Calculated properties

Compound, Symmetry, Case, Theory, "ΔE_ads (molecularly adsorbed H₂, this calculation's functional) [eV]"
CaKAsTe₃, P2₁/c, (1 0 0)-oriented surface, r2SCAN+rVV10, -0.08